- Cd2Si2AsP3 [#5], P_Si center: r2SCAN with HSE06 band edges no. of unpaired e⁻ (charge +1) 0.00, no. of unpaired e⁻ (charge 0) 1, no. of unpaired e⁻ (charge -1) 0.00
- DyTb2Cs3S6 [#12], V_S center, Wyck. 4i, x/a = 0.23, y/b = 0, z/c = 0.68: r2SCAN+rVV10 with HSE06 band edges (remark: further charges may be stable) no. of unpaired e⁻ (charge +2) 0.00, no. of unpaired e⁻ (charge +1) 1, no. of unpaired e⁻ (charge 0) 0.00